Formula & Space group & System & Functional & Remark & Result \\
\hline
PbOsO3 & #227 & dilute solid solution of silicon & DFT (r2SCAN) & it replaces Os & solution enthalpy at the solid solubility limit 1.45 eV; volume change ΔV -9.3 Å³ per solute atom \\
L12 Mn3Ge & - & dilute solid solution of hafnium & DFT (r2SCAN) & it replaces Mn & solution enthalpy at the solid solubility limit 1.32 eV; volume change ΔV 12.3 Å³ per solute atom; magnetic moment of the solute atom 0.3 Bohr magnetons \\
Zr2Co2In & P4/mbm & dilute Al solute & DFT (r2SCAN) & it replaces Co & solution enthalpy at the solid solubility limit 0.75 eV; volume change ΔV 6.0 Å³ per solute atom \\
CrNiP & #62 & dilute solid solution of niobium & DFT (r2SCAN) & it replaces Cr & solution enthalpy at the solid solubility limit 0.38 eV; volume change ΔV 4.9 Å³ per solute atom; magnetic moment of the solute atom 0.1 Bohr magnetons \\